Ga₇PAs₆ (#119) by DFT (PBEsol) -> electron effective mass 0.04 electron masses
Ba6Ti5OS15 (C2221) by r2SCAN meta-GGA -> energy above hull 0.0 meV/atom, cohesive energy 5.17 eV/atom, density 4.08 g/cm³